Simulation summary

Task: estimate the GGA-PBEsol result for trigonal SbB7P6As2 (P3m1).
Answer: formation enthalpy -0.27 eV/atom

Task: estimate the r2SCAN meta-GGA result for rhombohedral CaRh12B6 (R-3m).
Answer: formation enthalpy -0.38 eV/atom

Q: What does r²SCAN+D3(BJ) give for orthorhombic Rb2CdO2 (Ibam)?
A: The formation enthalpy is -1.27 eV/atom.

Task: estimate the GGA-PBEsol result for tetragonal Rb2NaSbO4 (I-4).
Answer: formation enthalpy -1.61 eV/atom

Q: What does PET-OMat-S (machine-learned potential) give for tetragonal Ag2HgZrTe4 (I-42m)?
A: The formation enthalpy is -0.31 eV/atom.

Task: estimate the r2SCAN meta-GGA result for cubic MgZrAgZn (F-43m).
Answer: formation enthalpy -0.19 eV/atom

Task: estimate the GGA-PBEsol result for InGa6Sb7 (R3m).
Answer: formation enthalpy -0.10 eV/atom

Q: What does r2SCAN meta-GGA give for tetragonal Hf2CrPd (P4/mmm)?
A: The formation enthalpy is -0.29 eV/atom.

Task: estimate the r2SCAN meta-GGA result for CaSnO3 (C2/m) (remark: doubtful: it includes the strain energy of another functional's geometry).
Answer: formation enthalpy -2.40 eV/atom

Task: estimate the r2SCAN meta-GGA result for orthorhombic Au4Bi (Imma).
Answer: formation enthalpy 0.08 eV/atom

Task: estimate the r²SCAN+rVV10 result for monoclinic Cs2Ac2NpS6 (C2/m).
Answer: formation enthalpy -2.08 eV/atom

Task: estimate the r2SCAN meta-GGA result for π-Cr3Ni2N.
Answer: formation enthalpy -0.22 eV/atom